Within PBEsol, BiSn2Zn2AsSb2 (space group P1) (uniaxial [001] strain of +2.4%) is found to have a longest Sn–X distance (X = first-shell neighbor) of 2.909 Å and an avg. transverse strain εT of -0.663 %.